Computed values

Formula  Symmetry  System  Functional  Result
Y2LuCrO  P4/mmm  at 15 GPa  HSE06  density of states within about 0.2 eV of the Fermi level 0.566 states/eV per atom; spin polarisation near the Fermi level -9.96 %; largest spin moment on one atom 4.224 μB
NbW₃Ti₂C₃  P3m1  same cell size and shape as NbW₃Mo₂C₃  PBEsol  density of states within about 0.2 eV of the Fermi level 0.426 states/eV per atom